First-principles data

- Ba2Cu2US5 (space group C2/m): r2SCAN and HSE06 infrared intensity IIR of the strongest IR-active phonon 1042 km/mol, summed IR intensity ΣI_IR 2989 km/mol, highest polar LO phonon frequency 342 cm⁻¹